Simulation summary

With PET-MAD-S 1.6 (machine-learned potential), we obtain for antifluorite dimagnesium carbide a unit cell volume of 160.9 Å³ and a number of formula units Z of 4. With r2SCAN+rVV10, we obtain for MoZnAl2 (space group I-4m2) a unit cell volume (8 atoms) of 115.3 Å³ and a volume per atom of 14.41 Å³. Calculations on wurtzite InN (space group P63mc) with PET-OMAD-S+D3(BJ) (machine-learned potential) yield a unit cell volume (Z = 2) of 60.92 Å³. With PBEsol, we obtain for KInO<sub>2</sub> (space group Pna2<sub>1</sub>) a unit cell volume of 282.2 Å³ and a number of formula units Z of 4. With r2SCAN+rVV10, we obtain for Nb<sub>2</sub>Pt<sub>2</sub>Se<sub>5</sub>Te<sub>3</sub> (space group P3m1) a unit cell volume (12 atoms) of 288.4 Å³ and a volume per atom of 24.03 Å³. With HSE06, we obtain for TaIr<sub>2</sub>Co (space group Amm2) a unit cell volume of 221.4 Å³ and a number of formula units Z of 4. Calculations on Ti<sub>6</sub>CoTe<sub>2</sub> (space group P-62m) with r2SCAN yield a unit cell volume of 155.2 Å³ and a number of formula units Z of 1. With r2SCAN+rVV10, we obtain for Zn<sub>3</sub>PI<sub>3</sub> (space group Pm) a unit cell volume (Z = 1) of 204.8 Å³. With r2SCAN, we obtain for Ba<sub>2</sub>N<sub>2</sub>Br (space group C2/c) a unit cell volume (20 atoms) of 500.5 Å³ and a volume per atom of 25.03 Å³. With r2SCAN, we obtain for RhSb (space group Pnma) a unit cell volume of 149.0 Å³ and a number of atoms in the cell of 8. With MACE-MPA-0 (machine-learned potential), we obtain for sodium bismuthide (space group Fm-3m) a unit cell volume of 454.2 Å³ and a number of formula units Z of 4. With WC, we obtain for Sr<sub>2</sub>HfTiO<sub>6</sub> (space group Amm2) a unit cell volume of 259.2 Å³ and a number of formula units Z of 2. With HSE06, we obtain for SrZn<sub>2</sub>In (space group F-43m) a unit cell volume (16 atoms) of 378.3 Å³. With r2SCAN, we obtain for Rh<sub>7</sub>B<sub>3</sub> (space group P6<sub>3</sub>mc) a unit cell volume of 231.8 Å³, a number of atoms in the cell of 20 and a volume per atom of 11.59 Å³. Calculations on Zn<sub>9</sub>Te<sub>2</sub>SeC<sub>9</sub> (space group P-62m) with r2SCAN yield a unit cell volume of 289.1 Å³, a number of formula units Z of 1 and a volume per atom of 13.76 Å³. Calculations on Cu<sub>5</sub>CoSc<sub>6</sub>O<sub>13</sub> (space group P3m1) with r2SCAN+U yield a unit cell volume of 310.2 Å³ and a number of atoms in the cell of 25. Calculations on Al<sub>2</sub>Si<sub>2</sub>O<sub>7</sub> (space group C2/c) with HSE06 yield a unit cell volume of 464.2 Å³ and a number of formula units Z of 4. With PET-MAD-S 1.6 (machine-learned potential), we obtain for cubic zirconium oxysulfide a unit cell volume of 187.6 Å³, a number of formula units Z of 4 and a volume per atom of 15.63 Å³. Calculations on Rb<sub>2</sub>CdZn<sub>2</sub>S<sub>4</sub> (space group C2/m) with r2SCAN+rVV10 yield a unit cell volume (18 atoms) of 429.5 Å³ and a volume per atom of 23.86 Å³. With PET-OMat-S (machine-learned potential), we obtain for CsYCd<sub>8</sub> (space group C2/m) a unit cell volume of 679.2 Å³ and a number of atoms in the cell of 20. With HSE12s, we obtain for Ta2Co5NiAl4 (space group I4/mmm) a unit cell volume (Z = 2) of 287.5 Å³ and a volume per atom of 11.98 Å³. With r2SCAN, we obtain for platinum monogermanide (space group Cmc2<sub>1</sub>) a unit cell volume (Z = 12) of 410.2 Å³. Calculations on TiMo<sub>3</sub> (space group Fm-3m) with EAM (force field) yield a unit cell volume (Z = 4) of 256.7 Å³. With r2SCAN, we obtain for Sc3Rh2Ir (space group P-3m1) a unit cell volume of 198.6 Å³, a number of formula units Z of 2 and a volume per atom of 16.55 Å³.